Calculated properties

compound  space group  system  theory  γ_el [mJ/(mol K²)]
RuFeIr6  P4/mmm, #123  -  PBEsol+DMFT  29.536
(111)-oriented Ti3Sb surface  Pm-3m, #221  film thickness 11.8 Å  PBEsol+DMFT  17.540
La2CuNiSb2  P-6m2, #187  -  PBEsol+DMFT  14.292
La2Ni17  R-3m, #166  -  PBEsol+DMFT  206.5
Ir4Co3Ru2  Imm2, #44  -  PBEsol+DMFT  29.313
Co2Pt2Ni  Imm2, #44  -0.75% equibiaxial strain in (001)  PBEsol+DMFT  80.40
NbCo4Pt  F-43m, #216  +3% biaxial strain in (001), no Poisson relaxation  PBEsol+DMFT  83.10
Co3Ni5  P2/m, #10  -  PBEsol+DMFT  163.68
NbAl  P4/mmm, #123  -  PBEsol+DMFT  3.184
HfTiInN  P-3m1, #164  -  PBEsol+DMFT  4.764
HfV2C2  R-3m, #166  [11-20] axis strained uniaxially by +1.5%  PBEsol+DMFT  6.430
Au4Pd3  I4/mmm, #139  constrained to the Au4Cu3 lattice  PBEsol+DMFT  6.405